DFT results

MgBr2 (P-3m1) was studied in BEEF-vdW, where its unit cell volume (Z = 1) equals 87.99 Å³.
Within DFT-PBE, CaY6Li (P-6m2) is found to have a unit cell volume (8 atoms) of 258.4 Å³.
Within DFT-PBEsol, Ge (Ia-3) is found to have a unit cell volume of 334.0 Å³ and a number of atoms in the cell of 16.
CaY2Se4 (I-42d) was studied in DFT-PBE, where its unit cell volume (28 atoms) equals 676.2 Å³ and its volume per atom equals 24.15 Å³.
Within DFT-r2SCAN, CeRu3Si2 (Cccm) is found to have a unit cell volume of 385.7 Å³ and a number of formula units Z of 4.
Within DFT-r2SCAN, In3O (P6_322) is found to have a unit cell volume of 167.9 Å³ and a number of formula units Z of 2.
Within DFT-r2SCAN, Sc6Co2Al (Immm) is found to have a unit cell volume (36 atoms) of 704.9 Å³.
Within DFT-PBE, Li5MgSnBi (R3m) is found to have a unit cell volume (hexagonal axes) of 465.8 Å³ and a number of atoms in the cell of 24.
Within DFT-PBEsol, HfTiO4 (I41/a) is found to have a unit cell volume of 251.4 Å³ and a number of atoms in the cell of 24.
Zn2Fe7O12 (I4_1/amd) was studied in r²SCAN+U, where its unit cell volume equals 910.6 Å³ and its number of formula units Z equals 4.
Co3(AsO4)2 (P-1) was studied in r²SCAN+U, where its unit cell volume equals 158.6 Å³, its number of atoms in the cell equals 13 and its volume per atom equals 12.20 Å³.
Within DFT-r2SCAN, MgIrB (P6_222) is found to have a unit cell volume of 227.2 Å³, a number of atoms in the cell of 18 and a volume per atom of 12.62 Å³.
Within CHGNet 0.3.0 (machine-learned potential), W3Mo5N8 (P-3m1) is found to have a unit cell volume of 165.0 Å³ and a number of atoms in the cell of 16.
Within DFT-r2SCAN, CuSn2SbTe4 (R3m) is found to have a unit cell volume (hexagonal axes, 24 atoms) of 727.9 Å³.
Fe2Pt3Cu2 (C2/m) was studied in DFT-HSE06, where its unit cell volume (14 atoms) equals 192.9 Å³ and its volume per atom equals 13.78 Å³.
Sn2GeSiO8 (C2/m) was studied in rigid-ion Morse (force field), where its unit cell volume equals 248.7 Å³ and its number of formula units Z equals 2.
SrCa2LaNi (P4/mmm) was studied in CHGNet 0.3.0 (machine-learned potential), where its unit cell volume (5 atoms) equals 184.0 Å³.
Within CHGNet 0.3.0 (machine-learned potential), CaFeO2Br (C2/m) is found to have a unit cell volume of 358.5 Å³ and a number of formula units Z of 4.
Sr2Zr2Sb2OF2 (I4/mmm) was studied in DFT-r2SCAN, where its unit cell volume equals 388.3 Å³ and its number of formula units Z equals 2.
Cd2MgTe3 (I-4m2) was studied in DFT-PBEsol, where its unit cell volume (Z = 2) equals 407.4 Å³.
Within DFT-r2SCAN, Rh2S3 (R-3c) is found to have a unit cell volume (hexagonal axes, Z = 6) of 489.9 Å³.
NaPbIO6 (P312) was studied in HSE06+D3, where its unit cell volume equals 123.0 Å³ and its number of atoms in the cell equals 9.
Within r²SCAN+rVV10, In4Bi3 (I-43d) is found to have a unit cell volume of 814.8 Å³ and a number of formula units Z of 4.
BaSc2Si2O8 (P-3) was studied in SevenNet-l3i5 (machine-learned potential), where its unit cell volume equals 222.2 Å³ and its number of formula units Z equals 1.
U2NiC3 (P4/nmm) was studied in DFT-r2SCAN, where its unit cell volume (12 atoms) equals 152.8 Å³ and its volume per atom equals 12.73 Å³.
MoF4 (P1) was studied in r²SCAN+U+rVV10, where its unit cell volume equals 123.2 Å³ and its number of atoms in the cell equals 10.
Within DFT-r2SCAN, Zr8Co2C (C2/m) is found to have a unit cell volume (Z = 2) of 421.3 Å³.
MgZn2S3 (Cmc2_1) was studied in DFT-HSE06, where its unit cell volume equals 500.6 Å³ and its number of atoms in the cell equals 24.
InGa3As4 (Cm) was studied in DFT-PBEsol, where its unit cell volume equals 383.9 Å³ and its number of formula units Z equals 2.
ZnFeInO4 (C2/m) was studied in r²SCAN+U, where its unit cell volume (28 atoms) equals 332.4 Å³ and its volume per atom equals 11.87 Å³.
Within DFT-PBE, Zn5S3Se2 (R3m) is found to have a unit cell volume (hexagonal axes) of 641.8 Å³ and a number of atoms in the cell of 30.
Within HSE06+D3, CuBO2 (C2/c) is found to have a unit cell volume of 174.5 Å³, a number of atoms in the cell of 16 and a volume per atom of 10.90 Å³.